Compound; Space group; Functional; Result
Sn5Ge4Pb3; P3m1; GGA-PBEsol; unit cell volume (Z = 1) 384.8 Å³
TaNbO5; P1; r2SCAN+D3(BJ)-ATM; "unit cell volume 267.8 Å³; number of formula units Z 3"
lanthanum carbide; Fmmm; GGA-PBEsol; "unit cell volume 197.8 Å³; number of formula units Z 4"
CsMg2Cd2As3; P4mm; PET-MAD-S 1.6+D3(BJ) (machine-learned potential); "unit cell volume (Z = 1) 213.7 Å³; volume per atom 26.71 Å³"